{"compound": "α-W(110)/TmIn₃(110)", "method": "r²SCAN+rVV10", "work of separation [J/m²]": 3.12, "minimum interfacial distance [Å]": 2.75, "ΔΦ (W relative to TmIn₃) [eV]": 0.812}
{"compound": "Te₂O₅(10-1)/Tm₂O₂S(0001)", "method": "r²SCAN+rVV10", "work of separation [J/m²]": 1.07, "minimum interfacial distance [Å]": 1.99, "interfacial dipole energy [eV]": 0.99}
{"compound": "F-43m GaP(100) on Fm-3m MnSe(100)", "method": "r²SCAN+rVV10", "work of separation [J/m²]": 1.10, "minimum interfacial distance [Å]": 2.62, "interfacial dipole energy [eV]": 0.42}
{"compound": "hexagonal BN(0001)/Ba₄As₂O(001)", "method": "r²SCAN+rVV10", "work of separation [J/m²]": 0.328, "minimum interfacial distance [Å]": 3.24, "interfacial dipole energy [eV]": -0.340}